First-principles data

MgCa5Te6 in C2/m | PBEsol | hole effective mass mh* harmonically averaged over directions 0.302 m_0